Calculated properties

At the r²SCAN level, Co2Pt2GeSi [P4mm] shows a nearest neighbours (Co–Si) of 2.28 Å, a nearest neighbours (Pt–Si) of 2.35 Å, a nearest neighbours (Co–Ge) of 2.38 Å and a nearest neighbours (Pt–Ge) of 2.47 Å. At the r²SCAN level, MgPd<sub>6</sub>Ga<sub>5</sub> [Cmmm, orthorhombic] shows a nearest neighbours (Pd–Ga) of 2.60 Å and a nearest neighbours (Mg–Pd) of 2.71 Å.